DFT results

When C5H5AuClNO (P-1) is calculated with r2SCAN + spin-orbit coupling, the spin splitting ΔEVB is 0.00 meV, the spin-splitting coefficient αVB is 0.00 eV Å, the conduction-band spin splitting is 0.00 meV and the spin-splitting parameter α of the conduction band is 0.00 eV Å.
We ran r2SCAN+rVV10 with HSE06 band edges on N on Te's site in Ga2Te5 (I4/m) (site 8h at 0.19 0.33 0, in the growth that favours it most) and found that its defect formation energy with EF halfway between the VBM and CBM is 2.61 eV.
We ran r2SCAN on PdRuO4 (P21/c) and found that its elastic modulus c11 is 303 GPa, its elastic modulus c12 is 192 GPa, its elastic modulus c13 is 153 GPa, its elastic modulus c22 is 299 GPa, its elastic modulus c23 is 186 GPa and its elastic modulus c33 is 409 GPa.
When Ga substituting for Sn in SnSb2Te4 (R-3m) (1/4 substitution) is calculated with HSE06 (remark: doubtful: it includes the strain energy of another functional's geometry), the substitution energy is 0.34 eV.
When CaYPt (Pnma) is calculated with r2SCAN, the average volume per atom is 26.1 Å³ per atom.
When Ca2Sc4P3O2 (I4/mmm) is calculated with r2SCAN, the shear modulus μ is 57.4 GPa, the Young's modulus of elasticity is 144 GPa, the ν is 0.26, the ρ is 3.25 g cm⁻³, the incompressibility K is 96.5 GPa and the universal anisotropy index A^U is 0.14.
When langasite-type CTAS (temp. 300 K) is calculated with r2SCAN, the median MFP of heat-carrying phonons is 1.8 nm, the median group velocity of heat-carrying phonons is 2.0 km/s and the median lifetime of heat-carrying phonons is 0.93 ps.
When KTcH2Br8 (P-1) is calculated with HSE06, the calculated band-gap energy is 1.38 eV.